With DFT (r2SCAN), we obtain for Sc2NiGa2 (Amm2) a unit cell volume of 171.0 Å³ and a number of atoms in the cell of 10. Calculations on Rb2K2BeP2 (rubidium potassium beryllium phosphide) (R-3m, rhombohedral) with r2SCAN+rVV10 yield a cell volume V (hexagonal axes) of 706.0 Å³, a number of atoms in the cell of 21 and a volume per atom of 33.62 Å³.